Simulation summary

Crystal & Symmetry & Functional & Remark & Result \\
\hline
niobium monosulfide (NbS) & Pm-3m, no. 221 & optB88-vdW & - & cell volume 112.9 Å³; number of formula units Z 3; volume per atom 18.82 Å³ \\
Pt3S3TeSe2 & Cm, no. 8 & GGA-PBEsol & - & cell volume (18 atoms) 363.5 Å³ \\
Hf2AlSi2 & C2/m, no. 12 & r²SCAN+SOC & - & unit cell volume (10 atoms) 165.6 Å³ \\
SrLaAsS & R3m, no. 160 & GGA-PBEsol & - & unit-cell volume (hexagonal axes, 12 atoms) 335.2 Å³ \\
Ag5CuV2O8 & P1 & r²SCAN & - & cell volume V 443.8 Å³; number of formula units Z 2 \\
TiNi4P2 & P4_2/mnm, no. 136 & r²SCAN & - & unit cell volume 161.4 Å³; number of formula units Z 2 \\
In3AlS6 & Cm, no. 8 & PET-OMat-S+D3(BJ) (machine-learned potential) & - & conventional cell volume 441.7 Å³; number of formula units Z 2 \\
Sr2GeS4 & P21 & r²SCANh & - & unit cell volume 357.7 Å³; number of atoms in the cell 14 \\
Mg3ScN3 & Pnma, no. 62 & r²SCAN & - & cell volume (Z = 4) 349.7 Å³ \\
ScNi2 & Fd-3m & PBE+D3 & - & unit cell volume (24 atoms) 317.8 Å³; volume per atom 13.24 Å³ \\
La5Al12 & I-4m2, no. 119 & r²SCAN & - & cell volume V 824.8 Å³; number of atoms in the cell 34 \\
SnSTe & P6_3mc, no. 186 & SCAN+rVV10 & - & cell volume V (Z = 2) 162.8 Å³ \\
Ba4AgAuO4F2 & C2/m & SevenNet-l3i5 (machine-learned potential) & - & volume of the conventional unit cell (Z = 2) 565.9 Å³ \\
Zn5STe4 & R3m, no. 160 & vdW-DF-cx & - & conventional cell volume (hexagonal axes) 819.5 Å³; number of formula units Z 3; volume per atom 27.32 Å³ \\
La2NiAg & R3m, no. 160 & vdW-DF & - & volume of the unit cell (hexagonal axes, 12 atoms) 352.6 Å³ \\
TmCrO4Cl & C2/m, no. 12 & r²SCAN & - & unit cell volume (28 atoms) 430.9 Å³ \\
Sn3VO5 & P2_1/c, no. 14 & r²SCAN+U+rVV10 & - & cell volume 1035 Å³; number of atoms in the cell 72 \\
HgNiO2 & R-3m, no. 166 & r²SCAN+U & - & unit-cell volume (hexagonal axes, Z = 3) 155.3 Å³ \\
(NH4)6Sb4(SO4)3F12 & P3 & revPBE & it relaxed far from the starting structure & volume of the conventional unit cell 2595 Å³; number of formula units Z 3 \\
rhombohedral nickel carbide & - & DFT-LDA & - & unit cell volume (hexagonal axes, 24 atoms) 220.4 Å³ \\
Rb2MgI2Cl2 & I4/mmm, no. 139 & MACE-MPA-0 (machine-learned potential) & - & cell volume V 585.3 Å³; number of atoms in the cell 14; volume per atom 41.81 Å³ \\
SrCa2 & Fd-3m, no. 227 & r²SCAN & - & cell volume (Z = 8) 1187 Å³; volume per atom 49.47 Å³ \\
La10Se9S10 & P-4 & r²SCAN & - & unit cell volume (29 atoms) 724.4 Å³; volume per atom 24.98 Å³ \\
Li4Pt3Zn2 & Cccm, no. 66 & r²SCAN+rVV10 & - & volume of the unit cell (36 atoms) 471.2 Å³; volume per atom 13.09 Å³ \\
Th2Zr2N3 & C2/m, no. 12 & r²SCAN & - & unit cell volume (Z = 2) 239.7 Å³ \\
La2Ag3Al & Fmmm, no. 69 & PET-OMat-S (machine-learned potential) & - & unit cell volume 1176 Å³; number of atoms in the cell 48; volume per atom 24.49 Å³ \\
Na2Lu5Au3O10 & R-3m, no. 166 & r²SCAN & - & volume of the conventional unit cell (hexagonal axes, 60 atoms) 872.4 Å³ \\
Ba2TiSnO6 & P4/mmm, no. 123 & PET-OMat-S (machine-learned potential) & - & volume of the conventional unit cell (10 atoms) 139.1 Å³ \\
VGe2 & I4/mmm & GGA-PBEsol & - & unit cell volume (Z = 2) 85.62 Å³ \\
Zn5S3Te2 & I-4m2 & r²SCAN & - & cell volume 458.1 Å³; number of formula units Z 2 \\
In3Al2P3As2 & Imm2, no. 44 & WC & - & cell volume (20 atoms) 495.2 Å³ \\
In3AsS3 & R3m, no. 160 & r²SCAN+rVV10 & - & cell volume (hexagonal axes, Z = 3) 530.9 Å³ \\